First-principles data

Crystal  Symmetry  System  Method  WF [eV]
hexagonal Re₂FeB  P6₃/mmc  (112̄0) slab  r²SCAN  4.5
Ta5Ga3  I4/mcm  (321) surface  r²SCAN  4.3
Th3P4-type Nd₃S₄  -  (110) slab, terminated by S over Nd  r²SCAN  3.0
tetragonal WTc₃  P4₂/mmc  (112) slab  r²SCAN  4.6